Calculated properties

Crystal, Symmetry, System, Method, Remark, Result
SrBiO3, C2/c, hole-type charge carriers, HSE06 + spin-orbit coupling, -, S at carrier concentration 1e+18 cm⁻³ and T = 900 K 733 μV K⁻¹; S at carrier concentration 1e+19 cm⁻³ and T = 900 K 550 μV K⁻¹; S at carrier concentration 1e+20 cm⁻³ and T = 900 K 352 μV K⁻¹; S at carrier concentration 1e+21 cm⁻³ and T = 900 K 150 μV K⁻¹
BaAg2SnSeS3, P1, "lanthanum atom occupying a barium lattice site (LaBa), growth conditions giving the lowest defect formation energy", r2SCAN+rVV10 with HSE06 band edges, further charges may be stable, energy of formation for net charge +1 with the electron chemical potential at the VBM 0.68 eV; energy of formation for net charge -1 with the electron chemical potential at the VBM 2.29 eV
Y3CuGeSe7, P6_3, -, r2SCAN, -, conduction band edge slope dE_c/dT at room temperature with fixed lattice parameters -0.40 meV/K; fixed-lattice zero-point renormalisation of the conduction band edge -60 meV; conduction band edge shift at room temperature (fixed lattice) -143 meV
C6H4Cl2N2NiO, P2/c, absolute temperature 300 K, r2SCAN+rVV10, -, isochoric heat capacity per unit volume 1.72 MJ/(m³ K)
Rb2Pb(SeO4)2 (0001), R-3m, "top layer Rb, then 3 O, from the bulk band edges", r2SCAN, -, E_vac − E_VBM 4.85 eV
Ta2Co, I4/mcm, +1% biaxial strain in the (110) plane, EAM (force field), without LO-TO splitting, highest phonon wavenumber at q = 0 (without LO–TO splitting) 294 cm⁻¹
YNi3ZnB, P6/mmm, -, r2SCAN, "metallic, and in good metals electrons carry most of the heat", Pugh's ratio B/G 2.11; longitudinal wave velocity 5.81 km s⁻¹; S-wave velocity VS 3.13 km s⁻¹; average sound speed v_avg 3.50 km s⁻¹; Debye temperature (ΘD) 446 K; minimum lattice contribution to the thermal conductivity 1.2 W/m-K
Yb3O4Br, Cmcm, -, HSE06, -, computed minimum direct band gap 4.51 eV